Simulation summary

compound  space group  theory  result
Ti-Fe-Ga compound TiFeGa5  P4/mmm  r²SCAN  ωp 3.41 eV; RMS Fermi velocity 4.39 ×10⁵ m/s; ρ0λ product 19.9 ×10⁻¹⁶ Ω m²; plasma frequency along the direction where it is lowest 3.19 eV; highest plasma frequency ωp in any direction 3.51 eV; best-axis ρλ 18.8 ×10⁻¹⁶ Ω m²
Sr-Rh-Zn compound SrRh2Zn  R-3m  r²SCAN  ωp 2.57 eV; RMS Fermi velocity 2.95 ×10⁵ m/s; ρ0λ product 24.3 ×10⁻¹⁶ Ω m²; plasma frequency along the direction where it is lowest 1.26 eV; highest plasma frequency ωp in any direction 3.03 eV; best-axis ρλ 17.0 ×10⁻¹⁶ Ω m²
Mg-Mo-Ni compound MgMoNi6  P4/mmm  r²SCAN  ωp 2.08 eV; RMS Fermi velocity 2.92 ×10⁵ m/s; ρ0λ product 40.2 ×10⁻¹⁶ Ω m²; plasma frequency along the direction where it is lowest 1.98 eV; highest plasma frequency ωp in any direction 2.12 eV; best-axis ρλ 37.7 ×10⁻¹⁶ Ω m²
Cr-Ni-Rh compound CrNi6Rh2  C2/m  r²SCAN  ωp 4.50 eV; RMS Fermi velocity 2.99 ×10⁵ m/s; ρ0λ product 8.38 ×10⁻¹⁶ Ω m²; plasma frequency along the direction where it is lowest 4.01 eV; highest plasma frequency ωp in any direction 4.92 eV; best-axis ρλ 7.15 ×10⁻¹⁶ Ω m²
MgPt4Ge2  P42/mnm  r²SCAN  ωp 4.50 eV; RMS Fermi velocity 5.06 ×10⁵ m/s; ρ0λ product 13.6 ×10⁻¹⁶ Ω m²; plasma frequency along the direction where it is lowest 4.22 eV; highest plasma frequency ωp in any direction 5.00 eV; best-axis ρλ 12.8 ×10⁻¹⁶ Ω m²
MgPd6Zn  P4/mmm  r²SCAN  ωp 5.47 eV; RMS Fermi velocity 4.09 ×10⁵ m/s; ρ0λ product 8.17 ×10⁻¹⁶ Ω m²; plasma frequency along the direction where it is lowest 5.32 eV; highest plasma frequency ωp in any direction 5.55 eV; best-axis ρλ 8.02 ×10⁻¹⁶ Ω m²
Ti2Mn2C3 (titanium manganese carbide)  C2/m  r²SCAN  ωp 0.82 eV; RMS Fermi velocity 2.21 ×10⁵ m/s; ρ0λ product 177 ×10⁻¹⁶ Ω m²; plasma frequency along the direction where it is lowest 0.63 eV; highest plasma frequency ωp in any direction 0.95 eV; best-axis ρλ 135 ×10⁻¹⁶ Ω m²
Ag4Te3Se2  C2/m  r2SCAN+rVV10  ωp 2.36 eV; RMS Fermi velocity 4.88 ×10⁵ m/s; ρ0λ product 45.3 ×10⁻¹⁶ Ω m²; plasma frequency along the direction where it is lowest 1.24 eV; highest plasma frequency ωp in any direction 2.99 eV; best-axis ρλ 27.5 ×10⁻¹⁶ Ω m²
Ti4Ir2N (titanium iridium nitride)  Fd-3m  r²SCAN  ωp 1.87 eV; RMS Fermi velocity 1.39 ×10⁵ m/s; ρ0λ product 23.8 ×10⁻¹⁶ Ω m²; spin polarization of the current -1 %
V-W-Ir compound VW2Ir3  Pmmm  r²SCAN  ωp 6.50 eV; RMS Fermi velocity 6.47 ×10⁵ m/s; ρ0λ product 8.07 ×10⁻¹⁶ Ω m²; plasma frequency along the direction where it is lowest 6.25 eV; highest plasma frequency ωp in any direction 6.73 eV; best-axis ρλ 6.87 ×10⁻¹⁶ Ω m²
Au-Ag-Al compound Au2AgAl  Imm2  r²SCAN  ωp 6.53 eV; RMS Fermi velocity 11.0 ×10⁵ m/s; ρ0λ product 13.3 ×10⁻¹⁶ Ω m²; plasma frequency along the direction where it is lowest 5.41 eV; highest plasma frequency ωp in any direction 7.16 eV; best-axis ρλ 11.4 ×10⁻¹⁶ Ω m²
CaIr2Zn3  P6/mmm  r²SCAN  ωp 4.29 eV; RMS Fermi velocity 4.79 ×10⁵ m/s; ρ0λ product 15.8 ×10⁻¹⁶ Ω m²; plasma frequency along the direction where it is lowest 2.23 eV; highest plasma frequency ωp in any direction 6.74 eV; best-axis ρλ 7.60 ×10⁻¹⁶ Ω m²